Calculated properties

Q: What does DFT-r2SCAN give for TaLaCa2N4 (space group Pmn2_1)?
A: The maximum Pockels coefficient r_max is 4.88 pm/V, the maximum electro-optic figure of merit n³r is 62.3 pm/V and the maximum electro-optic figure of merit n³r/ε (ε along the field) is 3.79 pm/V.

Q: What does DFT-r2SCAN give for Pd3Ni (space group P6_3/mmc)?
A: The Ni atomic magnetic moment μ(Ni) is 1.24 Bohr magnetons and the Pd atomic magnetic moment μ(Pd) is 0.32 Bohr magnetons.

Q: What does DFT-r2SCAN give for In4CuPt (space group P4/mmm)?
A: The DOS at the Fermi level is 0.34 per eV per atom.

Q: What does r²SCAN+U give for UNa2Br6 (space group P-3m1)?
A: The specific heat cv at 298 K is 0.287 J/g·K.

Q: What does r²SCAN+U give for LiMn(SO4)(OH) (space group P21/c)?
A: The average spin moment per Mn atom including induced moments is 5 Bohr magnetons.

Q: What does r²SCAN+U and HSE06 give for TiFeLaCaO6 (space group Pc)?
A: The frequency of the most intense IR-active phonon is 226 cm-1, the highest infrared intensity among the vibrational modes is 2071 km/mol, the total infrared absorption intensity is 14387 km/mol and the highest polar LO phonon frequency is 747 cm-1.

Task: estimate the DFT-r2SCAN result for Y4Ba3O9 (space group R32).
Answer: n-type DOS effective mass 1.0 mₑ, effective density of states in the conduction band at room temperature 2.5e+19 cm⁻³, ΔE to next CB 0.89 eV, effective mass of holes 4.7 mₑ, valence-band density-of-states effective mass 4.3 mₑ and valence band effective density of states Nv at room temperature 2.3e+20 cm⁻³

Q: What does DFT-HSE06 give for AlMg2LiSe4 (space group I-4)?
A: The theoretical minimum direct band gap is 3.664 eV.

Task: estimate the DFT-r2SCAN result for CrMgSc2C (space group P4/mmm).
Answer: ε1 at 633 nm 5.1 and dielectric loss factor ε″ at 633 nm wavelength 17

Task: estimate the r²SCAN+DMFT at 600 K with a fixed double counting result for A15 PdV3 (space group Pm-3n) (double counting: fixed, kelvin: 600).
Answer: smaller of the magnetic-ion shares of the valence and conduction band edge states in DMFT, taken as 0 when no gap exists or a wide band sets it 0.00 %

Q: What does r²SCAN+rVV10 give for GaY5Se5 (space group C2/m)?
A: The orbital-resolved DOS at EF for Y 4d (eV⁻¹ per Y atom) is 0.13, the orbital-resolved DOS at EF for Ga 4s (eV⁻¹ per Ga atom) is 0.001, the orbital-resolved DOS at EF for Ga 4p (eV⁻¹ per Ga atom) is 0.37 and the orbital-resolved DOS at EF for Se 4p (eV⁻¹ per Se atom) is 0.032.

Q: What does DFT-r2SCAN give for InNbS2 (space group P-6m2)?
A: The ε1 at 633 nm is 8.1 and the dielectric loss factor ε″ at 633 nm wavelength is 9.9.

Q: What does r²SCAN+rVV10 give for AlInP2(112) [P-4m2] [zincblende (110)] grown on calcium metaniobate (100) [Pbcn]?
A: The work of interfacial separation is 0.74 J/m2, the shortest nearest-neighbor distance across the interface is 1.81 angstrom and the interface dipole is 3.27 eV.

Q: What does DFT-HSE06 give for GaBiCaB2O7 (space group Cmm2)?
A: The theoretical smallest direct band-gap energy Eg,dir is 5.16 eV.

Task: estimate the DFT-HSE06 result for In2CuAgSe3S (space group P1).
Answer: mean atomic volume 25.6 Å³ per atom

Task: estimate the r²SCAN + SOC result for holes in Cu3GaAl2Se6 (space group C2) (remark: The undoped crystal's own electrons and holes change the coefficient by 10 μV/K or more up to 10¹⁸ per cm³ at 900 K, and the second set's often at heavier doping and lower temperature too. Those values hang on the gap, and on giving electrons and holes the same relaxation time. r2SCAN usually makes a gap too narrow. HSE06 gives these bands a gap of 1.87 eV).
Answer: (S²σ/τ)_max at room temperature subject to abs(S) ≥ 100 μV/K 9.6 ×10¹⁰ W/(m K² s)